ScGe$_2$VSe$_6$ (F222) | r²SCAN+rVV10 | energy above competing phases: 82 meV/atom | states at Fermi level: 0.24 per eV per atom
KNa2VBr6 (R3) | r²SCAN+U+rVV10 | field gradient Vzz (K): 0.32 ×10²¹ V/m² | field gradient's asymmetry (K): 0.00 | quadrupole coupling size (K): 0.460 MHz | highest NQR line (K): 0.230 MHz | field gradient Vzz (V): 7.14 ×10²¹ V/m² | field gradient's asymmetry (V): 0.00
NbVO4 (P21/c) | r²SCAN+U | rms displacement along one axis at 0 K (Nb): 0.033 Å | rms displacement along one axis at 0 K (V): 0.038 Å | rms displacement along one axis at 0 K (O): 0.054 Å
Pt3AgP (C2/m) | r²SCAN | elastic constant (C44): 19.5 GPa | elastic constant (C55): 44.1 GPa | elastic constant (C66): 2.9 GPa | elastic constant (C15): -4.1 GPa | elastic constant (C25): 26.6 GPa | elastic constant (C35): 4.8 GPa
hexagonal ZrB$_2$(11$\bar{2}$0) grown on tetragonal NbAs(001), coincidence cell 2 | r²SCAN+rVV10 | shortest distance across: 2.17 Å
In$_2$CrTe$_4$ (P$\bar{3}$m1), at 300 K | r²SCAN+rVV10 | cubic forces at classical thermal displacements percent of harmonic: 23 | four phonon percent of heat carrying phonons scattering: 11 | tunnelling percent of conductivity: 1
Pb$_6$SeTe$_5$ (C2/m) | AM05 (remark: doubtful: it includes the strain energy of another functional's geometry) | formation energy: -0.4 eV/atom
Hf$_3$Se$_4$Te$_2$ (C2/m), -4.5% biaxial strain in the (100) plane | MGGAC | density of states within about 0.2 eV of the Fermi level: 0.102 states/eV per atom